tetragonal AlZn2Sc2 (space group P4/mbm) by PET-OMAD-S (machine-learned potential) => unit-cell volume 180.3 Å³, number of formula units Z 2
hexagonal Lu5Si3 (space group P63/mcm) by PBEsol => unit-cell volume (Z = 2) 345.6 Å³
HfSi5C6 (space group Pm) by PBE => unit-cell volume (12 atoms) 136.6 Å³, volume per atom 11.38 Å³
AgZnAlO3 (space group P3) by r²SCAN => unit-cell volume (Z = 12) 807.8 Å³
CaAlSnH (space group P3m1) by r²SCAN => unit-cell volume (Z = 1) 82.61 Å³, volume per atom 20.65 Å³
triclinic Zn3CdO4 (space group P1) by SevenNet-0+D3(BJ) (machine-learned potential) => unit-cell volume 105.5 Å³, number of atoms in the cell 8
hexagonal NiCo3 (space group P-6m2) by SOGGA11 => unit-cell volume 45.93 Å³, number of formula units Z 1
chalcopyrite CuTlS2 (space group I-42d) by r²SCAN => unit-cell volume (Z = 4) 356.5 Å³